Simulation summary

Nb$_{3}$Mo$_{5}$ in P4/mmm / optB88-vdW / N(E) within ~0.2 eV of E$_{F}$ 0.500 states/eV per atom
Ti$_{6}$PdSb in Pm-3 / HSE06 / N(E) within ~0.2 eV of E$_{F}$ 0.636 states/eV per atom